rock-salt LaTe, (001) slab, d_slab = 9.7 Å; PBE+SOC; electronic DOS in a window of about ±0.2 eV centered on the Fermi energy 0.626 states/eV per atom
B2 ScAg in Pm-3m; PW91; electronic DOS in a window of about ±0.2 eV centered on the Fermi energy 0.827 states/eV per atom; average vF 4.420 10⁵ m/s
NbTiCN in P3m1, on the lattice of NbMoCN; WC; electronic DOS in a window of about ±0.2 eV centered on the Fermi energy 0.599 states/eV per atom; average vF 3.136 10⁵ m/s
rock-salt NbC in Fm-3m, +1.5% uniaxial strain along [001], other dimensions held; r2SCAN; electronic DOS in a window of about ±0.2 eV centered on the Fermi energy 0.360 states/eV per atom; average vF 8.313 10⁵ m/s; direction-averaged ωp 7.571 eV; unscreened plasma energy in the basal plane 7.609 eV; Drude plasma energy ħω_p along the c axis 7.495 eV; direction-averaged ρλ 7.232 10⁻¹⁶ Ω m²
lanthanum copper antimonide LaCuSb2 in P4/nmm, no. 129, lattice parameters set to LaAgSb2 values; PBE (remark: doubtful: the k-mesh, or the interpolation on it, may be too coarse); electronic DOS in a window of about ±0.2 eV centered on the Fermi energy 0.290 states/eV per atom
Cu, (001)-oriented slab, approx. thickness 14 Å, Pd instead of the outermost Cu; WC; electronic DOS in a window of about ±0.2 eV centered on the Fermi energy 0.460 states/eV per atom
intermetallic CuAg2Sn in Fm-3m, no. 225; PBEsol; electronic DOS in a window of about ±0.2 eV centered on the Fermi energy 0.216 states/eV per atom; average vF 11.90 10⁵ m/s; elastic stiffness constant C11 95.77 GPa; elastic stiffness constant C12 107.6 GPa; elastic stiffness constant C44 42.79 GPa
α-B2Mo; r2SCAN; electronic DOS in a window of about ±0.2 eV centered on the Fermi energy 0.478 states/eV per atom; average vF 6.657 10⁵ m/s
rutile O2Rh, lattice parameters set to IrO2 values; PBEsol; electronic DOS in a window of about ±0.2 eV centered on the Fermi energy 0.633 states/eV per atom
AlB2-type TiB2 in P6/mmm; r2SCAN; electronic DOS in a window of about ±0.2 eV centered on the Fermi energy 0.122 states/eV per atom
L21 GaPd2Sc; PBEsol; electronic DOS in a window of about ±0.2 eV centered on the Fermi energy 0.485 states/eV per atom; average vF 6.259 10⁵ m/s
ordered Hf0.5Zr0.5MoN2 in P4/mmm, no. 123; rVV10; electronic DOS in a window of about ±0.2 eV centered on the Fermi energy 0.641 states/eV per atom
CHf2N2W in P3m1, no. 156; r2SCAN; electronic DOS in a window of about ±0.2 eV centered on the Fermi energy 0.502 states/eV per atom; Hill shear modulus 178.7 GPa; Young's modulus (Voigt–Reuss–Hill average) 443.8 GPa; elastic stiffness constant C11 541.8 GPa; elastic stiffness constant C12 170.8 GPa; elastic stiffness constant C13 100.8 GPa
Ge2P2Te, nanosheet; LDA; electronic DOS in a window of about ±0.2 eV centered on the Fermi energy 0.370 states/eV per atom
tantalum vanadium molybdenum carbide TaVMoC2 in R3m, no. 160; PBEsol; electronic DOS in a window of about ±0.2 eV centered on the Fermi energy 0.625 states/eV per atom; Hill shear modulus 146.3 GPa; Young's modulus (Voigt–Reuss–Hill average) 374.9 GPa; elastic stiffness constant C11 486.7 GPa; elastic stiffness constant C12 132.7 GPa; elastic stiffness constant C13 218.2 GPa
sodium copper silicide NaCuSi in P63/mmc, no. 194; PBE; electronic DOS in a window of about ±0.2 eV centered on the Fermi energy 0.556 states/eV per atom
intermetallic TaWCu2 in Fm-3m, no. 225; LDA; electronic DOS in a window of about ±0.2 eV centered on the Fermi energy 1.130 states/eV per atom; average vF 2.930 10⁵ m/s
CHfN2Zr2 in P-3m1, no. 164; LAK; electronic DOS in a window of about ±0.2 eV centered on the Fermi energy 0.263 states/eV per atom
Cu3Au-type InPt3; PBE; electronic DOS in a window of about ±0.2 eV centered on the Fermi energy 0.794 states/eV per atom; average vF 3.798 10⁵ m/s
zirconium molybdenum nitride ZrMoN2 in P-6m2, no. 187; r2SCAN; electronic DOS in a window of about ±0.2 eV centered on the Fermi energy 0.350 states/eV per atom; average vF 2.570 10⁵ m/s; direction-averaged ωp 2.783 eV; unscreened plasma energy in the basal plane 3.004 eV; Drude plasma energy ħω_p along the c axis 2.277 eV; direction-averaged ρλ 19.70 10⁻¹⁶ Ω m²
D022 Al3Ti, +0.8% [001] uniaxial strain; LDA; electronic DOS in a window of about ±0.2 eV centered on the Fermi energy 0.402 states/eV per atom; average vF 4.878 10⁵ m/s; strain energy 0.617 meV per atom; tension-positive uniaxial stress 1.846 GPa
hcp Zn in P63/mmc, no. 194; r2SCAN; electronic DOS in a window of about ±0.2 eV centered on the Fermi energy 0.166 states/eV per atom; direction-averaged ωp 9.293 eV; unscreened plasma energy in the basal plane 8.546 eV; Drude plasma energy ħω_p along the c axis 10.63 eV; direction-averaged ρλ 9.377 10⁻¹⁶ Ω m²; in-plane ρλ product 10.66 10⁻¹⁶ Ω m²; vs measured: plasma energy 10.01 eV, plasma energy 10 eV
lanthanum aluminum germanide LaAl2Ge2 in P-3m1, no. 164, -1% [0001] uniaxial strain; r2SCAN; electronic DOS in a window of about ±0.2 eV centered on the Fermi energy 0.341 states/eV per atom; direction-averaged ωp 4.410 eV; unscreened plasma energy in the basal plane 5.249 eV; Drude plasma energy ħω_p along the c axis 1.803 eV; direction-averaged ρλ 18.58 10⁻¹⁶ Ω m²; in-plane ρλ product 13.44 10⁻¹⁶ Ω m²
Ta in Im-3m, (110) surface, 18.8 Å film; r2SCAN; electronic DOS in a window of about ±0.2 eV centered on the Fermi energy 1.272 states/eV per atom